Calculated properties

SnTe₃ in P4/nmm
functional: r²SCAN+rVV10
energy above the ground-state hull: 55 meV per atom
cohesive energy E_c: 2.84 eV atom⁻¹
density of states at the Fermi energy: 0.45 per eV per atom
bare linear specific-heat coefficient γ_b: 4.20 mJ/(mol K²)
ρ_calc: 6.58 g/cm^3
DFT+SOC formation energy: -0.091 eV atom⁻¹

Au₅YLa₄ in P4/mmm
functional: r2SCAN
energy above the ground-state hull: 65 meV per atom
cohesive energy E_c: 4.54 eV atom⁻¹
density of states at the Fermi energy: 0.72 per eV per atom
bare linear specific-heat coefficient γ_b: 17.0 mJ/(mol K²)
ρ_calc: 10.39 g/cm^3
DFT+SOC formation energy: -0.867 eV atom⁻¹

Ga₃La₄ in R-3
functional: r2SCAN
energy above the ground-state hull: 84 meV per atom
cohesive energy E_c: 3.99 eV atom⁻¹
density of states at the Fermi energy: 0.98 per eV per atom
bare linear specific-heat coefficient γ_b: 16.17 mJ/(mol K²)
ρ_calc: 6.49 g/cm^3

ZnPtHfSc in F-43m
functional: r2SCAN
energy above the ground-state hull: 102 meV per atom
cohesive energy E_c: 5.12 eV atom⁻¹
density of states at the Fermi energy: 0.83 per eV per atom
bare linear specific-heat coefficient γ_b: 7.80 mJ/(mol K²)
ρ_calc: 11.14 g/cm^3
DFT+SOC formation energy: -0.731 eV atom⁻¹

Al₄CuPt₃Sr₂ in P-4m2
functional: r2SCAN
energy above the ground-state hull: 19 meV per atom
cohesive energy E_c: 4.77 eV atom⁻¹
density of states at the Fermi energy: 0.48 per eV per atom
bare linear specific-heat coefficient γ_b: 11.3 mJ/(mol K²)
ρ_calc: 7.90 g/cm^3
DFT+SOC formation energy: -0.861 eV atom⁻¹

Rh₅Ta in Cmmm
functional: r2SCAN
energy above the ground-state hull: 12 meV per atom
cohesive energy E_c: 6.28 eV atom⁻¹
density of states at the Fermi energy: 0.73 per eV per atom
bare linear specific-heat coefficient γ_b: 10.26 mJ/(mol K²)
ρ_calc: 13.51 g/cm^3
DFT+SOC formation energy: -0.421 eV atom⁻¹

NdBi in Fm-3m
functional: r²SCAN+rVV10
remark: 4f levels left out
energy above the ground-state hull: 0.0 meV per atom
density of states at the Fermi energy: 0.12 per eV per atom
bare linear specific-heat coefficient γ_b: 0.56 mJ/(mol K²)
ρ_calc: 8.66 g/cm^3
DFT+SOC formation energy: -1.198 eV atom⁻¹
experiment: formation enthalpy -53.2 kcal/mol (NaCl type)

Ta4Nb3 in R-3m
functional: r2SCAN
energy above the ground-state hull: 9 meV per atom
cohesive energy E_c: 7.30 eV atom⁻¹
density of states at the Fermi energy: 1.26 per eV per atom
bare linear specific-heat coefficient γ_b: 20.79 mJ/(mol K²)
ρ_calc: 13.19 g/cm^3
DFT+SOC formation energy: -0.001 eV atom⁻¹

Rh₄Ni₃Ge in I4/mmm
functional: r2SCAN
energy above the ground-state hull: 50 meV per atom
cohesive energy E_c: 5.08 eV atom⁻¹
density of states at the Fermi energy: 0.61 per eV per atom
bare linear specific-heat coefficient γ_b: 11.52 mJ/(mol K²)
ρ_calc: 10.73 g/cm^3

Fe₃Ti₂Ge in P6₃/mmc
functional: r2SCAN
energy above the ground-state hull: 0.0 meV per atom
cohesive energy E_c: 4.92 eV atom⁻¹
density of states at the Fermi energy: 0.38 per eV per atom
bare linear specific-heat coefficient γ_b: 5.34 mJ/(mol K²)
ρ_calc: 6.93 g/cm^3

Bi₂InPd₉ in P4/mmm
functional: r2SCAN
energy above the ground-state hull: 4 meV per atom
cohesive energy E_c: 3.99 eV atom⁻¹
density of states at the Fermi energy: 0.31 per eV per atom
bare linear specific-heat coefficient γ_b: 8.9 mJ/(mol K²)
ρ_calc: 12.29 g/cm^3
DFT+SOC formation energy: -0.296 eV atom⁻¹

Sr2LaPt4Ga3 in P-4m2
functional: r2SCAN
energy above the ground-state hull: 97 meV per atom
cohesive energy E_c: 4.79 eV atom⁻¹
density of states at the Fermi energy: 0.65 per eV per atom
bare linear specific-heat coefficient γ_b: 15.2 mJ/(mol K²)
ρ_calc: 9.78 g/cm^3
DFT+SOC formation energy: -0.881 eV atom⁻¹

Zn₃Cu₂Sr₂ in C2/m
functional: r2SCAN
energy above the ground-state hull: 27 meV per atom
cohesive energy E_c: 2.43 eV atom⁻¹
density of states at the Fermi energy: 0.50 per eV per atom
bare linear specific-heat coefficient γ_b: 8.33 mJ/(mol K²)
ρ_calc: 5.63 g/cm^3

Co₃VTi₂ in P-3m1
functional: r2SCAN
energy above the ground-state hull: 6 meV per atom
cohesive energy E_c: 5.02 eV atom⁻¹
density of states at the Fermi energy: 0.70 per eV per atom
bare linear specific-heat coefficient γ_b: 9.96 mJ/(mol K²)
ρ_calc: 6.94 g/cm^3

Sn₃AuSr₂ in Cm
functional: r2SCAN
energy above the ground-state hull: 86 meV per atom
cohesive energy E_c: 3.42 eV atom⁻¹
density of states at the Fermi energy: 0.51 per eV per atom
bare linear specific-heat coefficient γ_b: 7.26 mJ/(mol K²)
ρ_calc: 7.08 g/cm^3
DFT+SOC formation energy: -0.628 eV atom⁻¹

Ca₄GeP in P4/mmm
functional: r2SCAN
energy above the ground-state hull: 23 meV per atom
cohesive energy E_c: 3.50 eV atom⁻¹
density of states at the Fermi energy: 0.41 per eV per atom
bare linear specific-heat coefficient γ_b: 5.88 mJ/(mol K²)
ρ_calc: 2.57 g/cm^3